DFT results

Crystal; Symmetry; System; Theory; Binding energy (positive if they attract) (N_O(+2) + Li_i(+1) → N_O–Li_i(+3)) [eV]; Binding energy (positive if they attract) (N_O(+1) + Li_i(+1) → N_O–Li_i(+2)) [eV]; Binding energy (positive if they attract) (N_O(-1) + Li_i(+1) → N_O–Li_i(0)) [eV]
monoclinic HfO2; P21/c; N on O's site next to interstitial Li; PBE0; -0.48; -0.09; 0.38